First-principles data

formula	functional	remark	total energy with respect to the R3m structure [meV per atom]
chalcopyrite Ga0.5Al0.5As	B1WC	doubtful: it includes the strain energy of another functional's geometry	2.76